First-principles data

TiNbCu [P4/nmm]
functional: r²SCAN
imaginary part of the interband dielectric function averaged over 800–2500 nm: 38.2
average 700–1350 nm optical absorption per particle volume for a small spherical nanoparticle in water: 3.8 μm² per μm³
average 400–700 nm optical absorption per particle volume for a small spherical nanoparticle in water: 12.7 μm² per μm³

Li3CuS8 [Pc]
functional: r²SCAN
imaginary part of the interband dielectric function averaged over 800–2500 nm: 8.8
average 700–1350 nm optical absorption per particle volume for a small spherical nanoparticle in water: 16.1 μm² per μm³
average 400–700 nm optical absorption per particle volume for a small spherical nanoparticle in water: 8.4 μm² per μm³